Calculated properties

Crystal & Space group & System & Functional & Remark & Result \\
\hline
Y$_{3}$Ir$_{2}$Pd & P4/mmm & - & MACE-MPA-0 (machine-learned potential) & - & lowest ω$_{opt}$(Γ) (< 0 if imaginary) 58.03 cm^-1 \\
CdMn$_{2}$TiO$_{6}$ & R3 & - & r²SCAN & - & lowest ω$_{opt}$(Γ) (< 0 if imaginary) 123.7 cm^-1 \\
SrAu$_{2}$SiSSe$_{3}$ & P1 & fixed SrAg$_{2}$SiSSe$_{3}$ cell & r²SCAN & - & lowest ω$_{opt}$(Γ) (< 0 if imaginary) 27.43 cm^-1 \\
Ge$_{4}$S$_{2}$SeTe & Cm & - & r²SCAN & doubtful: it relaxed to a cell whose proportions differ from the given one's by over 8% & lowest ω$_{opt}$(Γ) (< 0 if imaginary) 54.55 cm^-1; one-third of the trace of the high-frequency dielectric tensor 17.76; n$_{∞}$ (orientational average) 4.215 \\